First-principles data

| formula | symmetry | case | theory | result |
|---|---|---|---|---|
| Y₂Pd₄CuGa₃ | C222 | Ag-on-Pd substitution (site 2 of 3), 1 in 12 | TM | mean density of states in a window of roughly ±0.4 eV centred on EF 0.545 states/eV per atom |
| HfCu₃Se₄ | P-43m | - | DFT-r2SCAN | mean density of states in a window of roughly ±0.4 eV centred on EF 0.691 states/eV per atom; maximum zone-centre phonon frequency ω_max of the modelled cell 261.2 cm-1 |
| ordered Hf₀.₂₅Ti₀.₇₅Si | Pmc2₁ | neutral vacant Si site (next to 2 Hf, 2 Si and 5 Ti), 32-atom cell | DFT-PBEsol | mean density of states in a window of roughly ±0.4 eV centred on EF 0.528 states/eV per atom |
| SnSi₅C₄Ge₂ | Pmm2 | N-on-C substitution (site 1 of 4), 1 in 16 | GFN1-xTB (tight binding) | mean density of states in a window of roughly ±0.4 eV centred on EF 0.081 states/eV per atom |
| ZrTeSe | P-3m1 | on the lattice of PdTeSe | r²SCAN+D3(BJ) | mean density of states in a window of roughly ±0.4 eV centred on EF 0.308 states/eV per atom; shear modulus (VRH average) 24.52 GPa; E_Hill 66.56 GPa; elastic modulus C11 149.8 GPa; elastic modulus C12 85.37 GPa; elastic modulus C13 151.9 GPa |
| Pb₂CdS₂Se | I4/mmm | Ga-on-Pb substitution, 1 in 10 | DFT (LDA) | mean density of states in a window of roughly ±0.4 eV centred on EF 0.153 states/eV per atom |
| Sc₂RuAg₂ | I4/mmm | - | DFT-PBEsol | mean density of states in a window of roughly ±0.4 eV centred on EF 0.418 states/eV per atom |
| Pd₅AuGe₃ | P6₃/mcm | at 2.5 GPa | DFT-r2SCAN | mean density of states in a window of roughly ±0.4 eV centred on EF 0.414 states/eV per atom |